Zr₁₂Mn₂CuAu [Cmmm, no. 65] by PET-OMat-S (machine-learned potential) -> volume of the unit cell 649.7 Å³, number of atoms in the cell 32, volume per atom 20.30 Å³
MgCdZn2O4 [Cm] by SevenNet-l3i5 (machine-learned potential) -> volume of the unit cell (16 atoms) 215.1 Å³
Cd₂Al₂S₂Se₃ [P3̄m1, no. 164] by r2SCAN+D3(BJ) -> volume of the unit cell 207.9 Å³, number of formula units Z 1
Sr2NbO4 [I4/mmm] by HSE06 hybrid DFT -> volume of the unit cell 203.0 Å³, number of atoms in the cell 14
SrZrGe₂Si₂ [Imm2, no. 44] by DFT (PBE) -> volume of the unit cell (Z = 2) 258.9 Å³, volume per atom 21.57 Å³
CaSnAs₂ [I4̄2d, no. 122] by DFT-LDA -> volume of the unit cell 443.7 Å³, number of formula units Z 4, volume per atom 27.73 Å³
SrCaP₄O₁₂ [C2, no. 5] by HSE06 hybrid DFT -> volume of the unit cell (36 atoms) 523.1 Å³
Co₆PtMn [P4/mmm, no. 123] by DFT (PBEsol) -> volume of the unit cell (8 atoms) 87.97 Å³